Simulation summary

crystal & space group & method & result \\
\hline
LuAuOS & Cmme & MACE-MPA-0+D3(BJ) (machine-learned potential) & unit cell volume (Z = 4) 254.5 Å³; volume per atom 15.90 Å³ \\
CaHf2O5 & Cmcm & LDA & volume of the conventional unit cell (Z = 4) 445.1 Å³; volume per atom 13.91 Å³ \\
SnSiO4 & Pmn21 & r²SCAN & volume of the conventional unit cell (12 atoms) 118.3 Å³ \\
HgMo3Se6 & P-3m1 & r2SCAN+rVV10 & unit cell volume (20 atoms) 425.2 Å³; volume per atom 21.26 Å³ \\
ReSTe & F-43m & revPBE & cell volume 1079 Å³; number of atoms in the cell 48; volume per atom 22.48 Å³ \\
HfZrAl & P63/mmc & LDA & unit cell volume (Z = 2) 114.9 Å³ \\
CaPd6Sb4 & P-6m2 & r²SCAN & cell volume (Z = 1) 215.2 Å³ \\
Sn2S3Te & P-3m1 & r2SCAN+rVV10+SOC & unit cell volume (12 atoms) 308.9 Å³ \\